r²SCAN gives Ag2LaMg (#38) a reflectance (450 nm) of 52 %, a reflectance (550 nm) of 57 %, a reflectance (633 nm) of 64 % and a reflectance (650 nm) of 65 %. r²SCAN gives Ga9Mg2Zn (#123) a reflectance (450 nm) of 90 %, a reflectance (550 nm) of 89 %, a reflectance (633 nm) of 90 % and a reflectance (650 nm) of 90 %. r2SCAN+rVV10 predicts that BaPTa (#129) has a reflectance (450 nm) of 40 %, a reflectance (550 nm) of 35 %, a reflectance (633 nm) of 32 % and a reflectance (650 nm) of 32 %. r²SCAN gives B2BiCa3Pd9 (#164) a reflectance (450 nm) of 47 %, a reflectance (550 nm) of 56 %, a reflectance (633 nm) of 57 % and a reflectance (650 nm) of 58 %. r²SCAN predicts that Pd8Sb2As (C2/m) has a reflectance (450 nm) of 45 %, a reflectance (550 nm) of 51 %, a reflectance (633 nm) of 56 % and a reflectance (650 nm) of 57 %. r²SCAN gives Cu2Pd5Sn (#139) a reflectance (450 nm) of 51 %, a reflectance (550 nm) of 59 %, a reflectance (633 nm) of 62 % and a reflectance (650 nm) of 63 %. r²SCAN gives Pd3RhTe2 (#72) a reflectance (450 nm) of 45 %, a reflectance (550 nm) of 50 %, a reflectance (633 nm) of 58 % and a reflectance (650 nm) of 59 %. r²SCAN predicts that Mn3Ni (#225) has a reflectance (450 nm) of 50 %, a reflectance (550 nm) of 47 %, a reflectance (633 nm) of 40 % and a reflectance (650 nm) of 39 %.